DFT results

With HSE, we obtain for MgCu2Au (I-4m2) a cell volume V (8 atoms) of 118.4 Å³.
With WC, we obtain for KRhS2 (P-3m1) a unit-cell volume (4 atoms) of 79.56 Å³.
With r²SCAN, we obtain for ZrLaB4 (P6/mmm) a cell volume V of 71.79 Å³ and a number of atoms in the cell of 6.
With GGA-PBEsol, we obtain for NbP2 (I4/mmm) a volume of the unit cell (6 atoms) of 83.83 Å³ and a volume per atom of 13.97 Å³.
Calculations on IrCo (P4/mmm) with PET-OMat-S (machine-learned potential) yield a volume of the unit cell of 25.22 Å³, a number of atoms in the cell of 2 and a volume per atom of 12.61 Å³.
With PET-OMat-S (machine-learned potential), we obtain for CoAlB (P4/nmm) a unit cell volume of 62.00 Å³ and a number of atoms in the cell of 6.
With r²SCAN, we obtain for Hf2Zr2MoWIr2 (P-4m2) a unit cell volume (8 atoms) of 141.8 Å³.
With PBE+D3(BJ), we obtain for AlGa2InSe6 (R3) a unit cell volume (hexagonal axes) of 671.4 Å³ and a number of formula units Z of 3.
With r²SCAN, we obtain for Pt3KRb3Si12P8 (Pm-3n) a unit-cell volume (54 atoms) of 1071 Å³ and a volume per atom of 19.83 Å³.
Calculations on Mg4Se3Te (Cm) with PET-OMat-S+D3(BJ) (machine-learned potential) yield a volume of the unit cell of 440.3 Å³ and a number of formula units Z of 2.
Calculations on BeZn2SSe2 (P3m1) with r²SCAN yield a unit-cell volume (Z = 1) of 119.6 Å³.
Calculations on Be3HgS3Se (P3m1) with r²SCAN yield a conventional cell volume (Z = 1) of 140.5 Å³.
Calculations on W2Cd2K2Te4I3Cl3 (R3) with r²SCAN+rVV10 yield a volume of the conventional unit cell (hexagonal axes) of 2920 Å³ and a number of formula units Z of 6.
With GGA-PBEsol, we obtain for GaSn (P-6m2) a unit-cell volume (Z = 1) of 45.31 Å³.
With LDA, we obtain for AgRbCs2F4 (Immm) a conventional cell volume of 331.3 Å³ and a number of atoms in the cell of 16.
Calculations on Cu3Ti (P4/mmm) with LDA (remark: doubtful) yield a unit cell volume of 49.70 Å³ and a number of formula units Z of 1.